Computed values

When V12Sn2SiGe in Fm-3 is calculated with vdW-DF2, the unit cell volume is 964.8 Å³ and the number of formula units Z is 4. We ran PET-MAD-S 1.6 (machine-learned potential) on galena (PbS) and found that its unit cell volume is 214.3 Å³, its number of atoms in the cell is 8 and its volume per atom is 26.78 Å³.